First-principles data

orthorhombic GeH3BrClF (Pnma)
functional: rVV10
atomic volume: 18.8 Å^3/atom